Simulation summary

hexagonal ordered K0.5Na0.5Se0.5S0.5 (P63mc) by r2SCAN+rVV10 -> formation energy from the elements -1.04 eV atom⁻¹